Computed values

compound, symmetry, functional, result
NbWMo2, No. 65, PBE, cell volume V 131.0 Å³; number of atoms in the cell 8; volume per atom 16.37 Å³
Cr3Bi2, No. 166, PET-OMat-S (machine-learned potential), unit cell volume (hexagonal axes) 562.7 Å³; number of atoms in the cell 30
Ca2Ir3Si, No. 166, HSE06, "unit cell volume (hexagonal axes, 18 atoms) 307.9 Å³; volume per atom 17.11 Å³"
Ta5VFeIr, No. 25, PBEsol, unit cell volume 126.1 Å³; number of atoms in the cell 8; volume per atom 15.76 Å³
(AsH3)(H2S)3(As4S4)4, No. 1, r²SCAN+rVV10, cell volume (45 atoms) 1014 Å³; volume per atom 22.53 Å³
Cs2SnPbSe6, P1, r²SCAN, unit cell volume 368.2 Å³; number of atoms in the cell 10
BaRhSn5, No. 123, r²SCAN, unit cell volume 183.5 Å³; number of atoms in the cell 7
Lu4Te3S3, No. 6, r²SCAN, unit cell volume 290.4 Å³; number of atoms in the cell 10
Mg2Al, Pnma, r²SCAN, unit cell volume 243.3 Å³; number of formula units Z 4
HfTiZnIn, No. 99, r²SCAN, cell volume V (Z = 1) 73.27 Å³
antiperovskite Sc3InN, Pm-3m, PBEsol, volume of the unit cell (Z = 1) 86.10 Å³
TiNbSi3Sb, No. 59, r²SCAN, volume of the conventional unit cell 388.6 Å³; number of formula units Z 4
YNiCuSi2, No. 119, r²SCAN, conventional cell volume (Z = 2) 151.5 Å³
lithium hexahydridoplatinate(IV), No. 225, r²SCAN, cell volume 299.5 Å³; number of formula units Z 4
Sr2TaN3, No. 63, r²SCAN, cell volume V (Z = 4) 387.6 Å³
ThOTe, P4/nmm, PBE, unit cell volume (Z = 2) 131.9 Å³